Computed values

DFT-r2SCAN gives orthorhombic YPt₄Al (Cmmm) a unit-cell volume of 210.4 Å³ and a number of atoms in the cell of 12. DFT-PBEsol gives orthorhombic PbTiO₂S (Pmm2) a volume of the conventional unit cell of 79.59 Å³, a number of formula units Z of 1 and a volume per atom of 15.92 Å³. DFT-r2SCAN predicts that Sr3(SeO3)2Cl2 (C2) has a volume of the unit cell (Z = 2) of 488.3 Å³. DFT-r2SCAN predicts that hexagonal Ba₂AlNbO₆ (barium aluminum niobate) (P6₃mc) has a volume of the unit cell (Z = 4) of 520.8 Å³ and a volume per atom of 13.02 Å³. EAM (force field) gives Fe2PtNi (Pmmm) a cell volume V (4 atoms) of 47.31 Å³ and a volume per atom of 11.83 Å³. DFT-r2SCAN gives monoclinic K₂CeO₃ (C2/m) a conventional cell volume (Z = 4) of 420.7 Å³. DFT-PBE predicts that orthorhombic BaCo₃Pb₆ (Cmcm) has a volume of the unit cell (40 atoms) of 989.2 Å³ and a volume per atom of 24.73 Å³. DFT-PBEsol predicts that triclinic Pt₅Si (P-1) has a unit cell volume of 88.65 Å³ and a number of formula units Z of 1. HSE03+SOC gives trigonal Mg₄Cd₂STe₅ (P3m1) a cell volume (Z = 1) of 305.2 Å³. MACE-MPA-0 (machine-learned potential) gives tetragonal NdPt₂Si₂ (I4/mmm) a unit cell volume (10 atoms) of 179.1 Å³ and a volume per atom of 17.91 Å³. PET-OMat-S (machine-learned potential) gives monoclinic Y₄CoRh₅Sn₄ (Pm) a cell volume (14 atoms) of 283.0 Å³. DFT-r2SCAN predicts that Ti₂GaC MAX phase (P6₃/mmc) has a unit cell volume (8 atoms) of 108.9 Å³. optPBE-vdW predicts that cubic ScNi₂ (Fd-3m) has a unit cell volume of 332.0 Å³ and a number of atoms in the cell of 24. DFT-PBEsol gives trigonal Ga₂AlP₃ (P3m1) a unit cell volume (Z = 1) of 121.3 Å³. DFT-r2SCAN predicts that tetragonal Tl₂CdF₄ (I4/mmm) has a cell volume of 265.2 Å³ and a number of formula units Z of 2. DFT-PBEsol gives hexagonal ScNbN₂ (P6₃/mmc) a conventional cell volume (8 atoms) of 84.62 Å³. r2SCAN+rVV10 predicts that monoclinic Ag₂PdBr₄ (P2₁/c) has a unit cell volume (Z = 2) of 344.5 Å³. DFT-r2SCAN predicts that trigonal Yb₃Mg₂Ga (P-3m1) has a volume of the conventional unit cell (Z = 1) of 156.8 Å³. PET-OMat-S (machine-learned potential) predicts that cubic Ga₃Zn (Pm-3m) has a volume of the conventional unit cell of 71.49 Å³ and a number of atoms in the cell of 4. DFT (LDA) gives tetragonal Fe₇Ni (I4/mmm) a unit cell volume of 167.0 Å³ and a number of atoms in the cell of 16. DFT-PBEsol predicts that In5P2As3 (Imm2) has a volume of the unit cell of 541.5 Å³ and a number of formula units Z of 2. DFT-PBEsol gives cubic MnFeSn₂ (Fm-3m) a unit-cell volume (Z = 4) of 256.2 Å³. r2SCAN+rVV10 gives cubic TlAcTe₂ (Fm-3m) a volume of the conventional unit cell of 531.5 Å³, a number of atoms in the cell of 16 and a volume per atom of 33.22 Å³. r2SCAN+rVV10 gives BeP2 (Pna21) a cell volume of 195.6 Å³, a number of atoms in the cell of 12 and a volume per atom of 16.30 Å³. revPBE predicts that inverse perovskite Ba3PbO (Pm-3m) has a volume of the conventional unit cell of 174.4 Å³, a number of atoms in the cell of 5 and a volume per atom of 34.87 Å³. r2SCAN+rVV10 predicts that orthorhombic KLiThTe₃ (Cmcm) has a unit cell volume (Z = 4) of 815.8 Å³. DFT (LDA) predicts that Sc2YS (R-3m) has a unit cell volume (hexagonal axes, Z = 3) of 264.3 Å³. PET-OMat-S (machine-learned potential) predicts that stannite-type Cu₂HgSiTe₄ has a conventional cell volume (Z = 2) of 460.0 Å³. DFT-PBEsol predicts that tetragonal YBa₂Cu₃O₆ has a volume of the conventional unit cell (12 atoms) of 172.7 Å³. SevenNet-0+D3(BJ) (machine-learned potential) gives rhombohedral SbInSe₂Te (R3m) a volume of the unit cell (hexagonal axes, Z = 3) of 409.6 Å³. MACE-MPA-0+D3(BJ) (machine-learned potential) gives alpha-quartz germania (P3₂21) a volume of the conventional unit cell of 123.9 Å³, a number of formula units Z of 3 and a volume per atom of 13.77 Å³. DFT-HSE06 predicts that double perovskite lanthanum magnesium titanate has a volume of the conventional unit cell of 243.0 Å³, a number of atoms in the cell of 20 and a volume per atom of 12.15 Å³.